When Cd12Zn4OTe15 (space group R3m, No. 160) is calculated with HSEsol, the cell volume V (hexagonal axes, Z = 3) is 2958 Å³ and the volume per atom is 30.81 Å³. We ran PET-OMAD-S (machine-learned potential) on Ti2TaMo3 (space group Cmmm, No. 65) and found that its cell volume V is 188.6 Å³ and its number of formula units Z is 2. We ran r2SCAN on W2Sb (space group I4/mmm) and found that its cell volume V is 263.0 Å³ and its number of atoms in the cell is 12. We ran r2SCAN on Hf2GeSiO8 (space group Cmmm, No. 65) and found that its cell volume V (24 atoms) is 251.4 Å³. We ran r2SCAN on SrMg2Pd (space group Cmcm) and found that its cell volume V (Z = 4) is 406.4 Å³ and its volume per atom is 25.40 Å³. When CuGaCl4 (space group C2/m, No. 12) is calculated with rev-vdW-DF2, the cell volume V (Z = 2) is 255.0 Å³. We ran HSE06 on TiCu6Al5 (space group Cmmm, No. 65) and found that its cell volume V is 323.5 Å³ and its number of atoms in the cell is 24. We ran r2SCAN on HfZr3Ti5 (space group P-6m2, No. 187) and found that its cell volume V is 180.5 Å³ and its number of atoms in the cell is 9. When Au2SbI (space group P-3m1, No. 164) is calculated with r2SCAN+rVV10, the cell volume V (Z = 2) is 249.8 Å³. When La2AlTe (space group Cmcm, No. 63) is calculated with r2SCAN+D4, the cell volume V is 515.2 Å³ and the number of formula units Z is 4. We ran r2SCAN on CrB-type ThCo and found that its cell volume V is 163.3 Å³, its number of formula units Z is 4 and its volume per atom is 20.41 Å³. We ran SevenNet-0 (machine-learned potential) on TaTiRu6 (space group Pmm2, No. 25) and found that its cell volume V is 117.0 Å³, its number of formula units Z is 1 and its volume per atom is 14.63 Å³. We ran r2SCANh on Fr2Ga2Sb2O (space group C2/m, No. 12) and found that its cell volume V (Z = 2) is 446.5 Å³. When Zr2AlC (space group C2/m) is calculated with PET-OMAD-S (machine-learned potential), the cell volume V (Z = 2) is 135.0 Å³. We ran PBE on K2CuBiBr6 (space group Fm-3m, No. 225) and found that its cell volume V is 1351 Å³ and its number of atoms in the cell is 40. When Ba2ZrSnO6 (space group Fm-3m, No. 225) is calculated with SevenNet-l3i5 (machine-learned potential), the cell volume V is 600.1 Å³ and the number of atoms in the cell is 40. When Mg6SnSiNF (space group F-43m, No. 216) is calculated with PBEsol, the cell volume V (40 atoms) is 657.7 Å³. We ran r2SCAN on Sr2Bi2S5 (space group P-3m1, No. 164) and found that its cell volume V is 246.9 Å³ and its number of atoms in the cell is 9. When MgAl10O15 (space group P3, No. 143) is calculated with r2SCAN, the cell volume V is 243.4 Å³, the number of formula units Z is 1 and the volume per atom is 9.360 Å³. We ran PBE+U on V7MnO12 (space group R-3, No. 148) and found that its cell volume V (hexagonal axes) is 638.4 Å³ and its number of atoms in the cell is 60. We ran r2SCAN on Na3La3SnGe2 (space group P-62m, No. 189) and found that its cell volume V is 250.8 Å³ and its number of formula units Z is 1. We ran r2SCAN+rVV10 on ZrNiCuAl (space group F-43m, No. 216) and found that its cell volume V (Z = 4) is 229.5 Å³ and its volume per atom is 14.34 Å³. When Ge3Sn4C5 (space group P3m1, No. 156) is calculated with PBEsol, the cell volume V (Z = 1) is 191.1 Å³. We ran PBEsol on Cu5PdP2As2 (space group Fmm2, No. 42) and found that its cell volume V is 645.6 Å³ and its number of atoms in the cell is 40. When Au4Ti5N4 (space group P-3m1, No. 164) is calculated with r2SCAN, the cell volume V (Z = 1) is 163.2 Å³ and the volume per atom is 12.55 Å³. When Zn4Cu3 (space group I4/mmm, No. 139) is calculated with PBEsol, the cell volume V is 176.1 Å³, the number of formula units Z is 2 and the volume per atom is 12.58 Å³. When Ag3Sb (space group I4/mmm, No. 139) is calculated with r2SCAN, the cell volume V (Z = 2) is 155.9 Å³. We ran PBEsol on BaLaCuSe4 (space group I4mm) and found that its cell volume V is 340.1 Å³ and its number of atoms in the cell is 14. When Sr2OPo (space group P4/nmm, No. 129) is calculated with PBEsol, the cell volume V is 219.5 Å³ and the number of formula units Z is 2. When ErMg3Ni8 (space group R3m, No. 160) is calculated with r2SCAN, the cell volume V (hexagonal axes) is 477.7 Å³ and the number of formula units Z is 3. When Zn3SnS4 (space group P4/mmm, No. 123) is calculated with r2SCAN, the cell volume V is 146.6 Å³, the number of formula units Z is 1 and the volume per atom is 18.33 Å³. When IrCuGa (space group P-6m2, No. 187) is calculated with r2SCAN, the cell volume V (3 atoms) is 39.69 Å³.